1. LiAuF₂ [R3̄m]: DFT-PBEsol cell volume V (hexagonal axes, 12 atoms) 140.5 Å³, volume per atom 11.70 Å³
2. LiLa4AuO8 [Cmmm]: PET-OMat-S (machine-learned potential) cell volume V 418.6 Å³, number of atoms in the cell 28, volume per atom 14.95 Å³
3. Ba₂EuReO₆ [Fm3̄m]: SevenNet-0 (machine-learned potential) (remark: not the ground state) cell volume V (40 atoms) 635.8 Å³
4. La₃NiRh₂In₂Sn [Amm2]: DFT-r2SCAN cell volume V (Z = 2) 409.3 Å³, volume per atom 22.74 Å³